DFT (LDA) gives Co4FeHf in F-43m a magnetization M of 1.15 μ_B/atom.

DFT-HSE06 gives an Al substitutional on Mg (Al_Mg) in MgSe2O5 in Pbcn a (-1/+1) level relative to the valence band maximum of 3.08 eV and a (-1/+1) level's depth below the conduction band minimum of 1.31 eV.

DFT-r2SCAN predicts that Ga3In5 in Cmmm has an intensity reflection coefficient at 450 nm of 91 %, an intensity reflection coefficient at 550 nm of 91 %, an intensity reflection coefficient at 633 nm of 91 % and an intensity reflection coefficient at 650 nm of 91 %.

DFT-r2SCAN predicts that Ni9VHf2 in P4/mmm has an E_form of -0.35 eV atom⁻¹.

DFT-r2SCAN predicts that WNb12Bi3O36 in P1 has a shear modulus μ of 61 GPa and an elastic modulus (E) of 146 GPa.

DFT-r2SCAN predicts that Pd2BaGeAs in I4/mmm has a maximum ρλ over the transport axes of 44.4 ×10⁻¹⁶ Ω m².

r²SCAN shifted to the HSE06 gap gives V2Ru3Ge2 in R3m a refractive index perpendicular to the c axis at 589 nm of 6.97 and a c-axis refractive index at 589 nm of 6.56.

DFT-PBEsol gives NiRh2Ge in Fm-3m a mean atomic volume of 12.8 Å³ per atom.

DFT-HSE06 gives Ir4WMo3Zr4Hf4 in P-43m (+1.5% (001) biaxial strain) a density of states within about 0.4 eV of the Fermi energy of 0.670 states/eV per atom, a ΔE vs. the undeformed cell of 9.965 meV/atom and an average in-plane normal stress (+ tensile, − compressive) of 6.038 GPa.

DFT-PBEsol gives a free-standing 2D crystal of Sb3AsS6 (remark: doubtful) an electron affinity χ of 4.50 eV.

r²SCAN+rVV10 predicts that Sc2CsBr6 in C2/m has an average Bader charge of Cs of 0.88 e, an average Bader charge of Sc of 1.76 e and an average Bader charge of Br of -0.73 e.

DFT-r2SCAN gives neutral Ga on the Mg site (Ga_Mg) (13-fold site) in Ga2CuMg6 in P-62m (27 atoms/cell) an average outward displacement of the defect's nearest neighbors of -0.029 Å and a max. displacement of host atoms of 0.053 Å.